Cd1 Mo1 O6 Te1 in P-421m, O vacancy, site 4e at 0.18 0.68 0.43 by r2SCAN+rVV10 with HSE06 band edges → double donor level (+2/+1) above E_v 2.57 eV, double donor level (+2/+1) below E_c 1.75 eV
hafnon (HfSiO4), P–Ti complex (P_Si–Ti_Hf) by PBE0 (remark: P_Si–Ti_Hf(-5) may not be converged) → transition level (−3/−5) above E_v 7.33 eV
amorphous SiN1.333, Ti incorporated on the Si site, mean over sites by DFT (r2SCAN) (remark: the same calculation in HSE06 failed its lab check in oxides; a learned potential made the glass) → donor level (+1/0) above E_v -0.22 eV, acceptor level (0/−1) above E_v 2.47 eV, double acceptor level (−1/−2) above E_v 2.47 eV, transition level (0/−2) above E_v 2.47 eV
CsOH·3H2O in P21/c, Cs vacancy by hybrid DFT (HSE06) (remark: further charges may be stable) → acceptor level (0/−1) above E_v 1.12 eV, acceptor level (0/−1) below E_c 5.39 eV
Cs1 H3 Mg1 in R-3m, H vacancy, site 18h at 0.14 0.86 0.56 by r2SCAN with HSE06 band edges (remark: further charges may be stable) → donor level (+1/0) above E_v 2.87 eV, donor level (+1/0) below E_c 0.80 eV
TiNb2O7 in Cm, O vacancy, site 2a at 0.54 0 0.55 by DD-RSH-CAM (remark: further charges may be stable; By its imaginary polar vibration the perfect crystal would distort at 0 K, and these numbers are for the undistorted form) → double donor level (+2/+1) above E_v 3.79 eV
amorphous Al2O3, Al vacancy, mean over sites by DFT (r2SCAN) (remark: the same calculation in HSE06 failed its lab check; a learned potential made the glass) → double acceptor level (−1/−2) above E_v 1.15 eV, triple acceptor level (−2/−3) above E_v 1.54 eV, transition level (−1/−3) above E_v 1.35 eV
Zn2SiO4-III, antisite Zn on the Si sublattice by r2SCAN with HSE06 band edges (remark: further charges may be stable) → double acceptor level (−1/−2) above E_v 3.20 eV, double acceptor level (−1/−2) below E_c 1.51 eV
Al2 Bi1 Se4 in P4/nnc, Br incorporated on the Se sublattice by hybrid DFT (HSE06) → transition level (+1/−1) above E_v 2.26 eV, transition level (+1/−1) below E_c 0.76 eV
4H-SiC, F–vacancy complex (F_C–V_C) by hybrid DFT (HSE06) → triple donor level (+3/+2) above E_v 0.96 eV, triple donor level (+3/+2) below E_c 2.18 eV, double donor level (+2/+1) above E_v 1.24 eV, double donor level (+2/+1) below E_c 1.90 eV, donor level (+1/0) above E_v 2.13 eV, donor level (+1/0) below E_c 1.01 eV
MgCd3O4 in P-43m, Ni on Mg's site by hybrid DFT (HSE06) → donor level (+1/0) above E_v 1.47 eV, donor level (+1/0) below E_c 0.36 eV
Zr3SiO8 in I-42m, Zr vacancy, site 4d at 0 0.5 0.25 by hybrid DFT (HSE06) → donor level (+1/0) above E_v 1.54 eV, donor level (+1/0) below E_c 4.12 eV, acceptor level (0/−1) above E_v 1.57 eV, acceptor level (0/−1) below E_c 4.08 eV, transition level (−1/−4) above E_v 1.78 eV, transition level (−1/−4) below E_c 3.88 eV